compound; space group; system; theory; energy relative to the unstrained cell [meV/atom]; mean in-plane stress, positive in tension [GPa]
Sn2PtSe6; P-31m; +0.75% biaxial strain in the (0001) plane; LDA; 0.994; 0.900
CaMg5Se6; C2/m; +0.5% biaxial strain in the (100) plane; r2SCAN+rVV10; 0.450; 0.674